BaCaCdSb₂ (barium calcium cadmium antimonide) in Cmc2₁, orthorhombic by DFT (PBEsol) -> min. optical phonon freq. at Γ (imag. as negative) 50.17 1/cm, average κL at room temperature 1.473 W/m·K, average lattice thermal conductivity of the isotopically pure crystal at room temperature 1.484 W/m·K
Al₂HfN (aluminum hafnium nitride) in Immm, orthorhombic by r2SCAN meta-GGA -> min. optical phonon freq. at Γ (imag. as negative) 173.9 1/cm
RbPtO6I in P312, +1.6% biaxial strain in the (11-20) plane, other dimensions held by r2SCAN meta-GGA -> min. optical phonon freq. at Γ (imag. as negative) 61.45 1/cm, mean high-frequency relative permittivity 3.693, orientationally averaged refractive index in the long-wavelength limit 1.922
Ag₂ZnSiO₄ in Pc, monoclinic, +0.5% uniaxial deformation along [001] by DFT (PBEsol) -> min. optical phonon freq. at Γ (imag. as negative) 40.25 1/cm
L12 AgCu3 in Pm-3m by r2SCAN meta-GGA -> min. optical phonon freq. at Γ (imag. as negative) 126.6 1/cm
rhombohedral graphite (C), uniaxial ε_[112̄0] = +2%, ε⊥ = 0 by DFT-LDA -> min. optical phonon freq. at Γ (imag. as negative) 881.7 1/cm
pyrochlore Lu2V2O7 in Fd-3m, -1.2% uniaxial strain along [110] by r2SCAN meta-GGA -> min. optical phonon freq. at Γ (imag. as negative) -81.77 1/cm
YIn₂Te₂S₂ in Cm, monoclinic, with the lattice vectors of ScIn₂Te₂S₂ by r2SCAN meta-GGA -> min. optical phonon freq. at Γ (imag. as negative) 20.87 1/cm
A15 V₃Ga in Pm3̄n, cubic, -3% (001) biaxial strain by r2SCAN meta-GGA -> min. optical phonon freq. at Γ (imag. as negative) 56.01 1/cm
W₂GaC (tungsten gallium carbide) in R3m, rhombohedral by HISS -> min. optical phonon freq. at Γ (imag. as negative) 112.2 1/cm
Ca2PtAuP2 in P-6m2, +4.5% biaxial strain in the (001) plane by DFT (PBEsol) -> min. optical phonon freq. at Γ (imag. as negative) 41.33 1/cm
hexagonal close-packed Ni by DFT-LDA -> min. optical phonon freq. at Γ (imag. as negative) 162.3 1/cm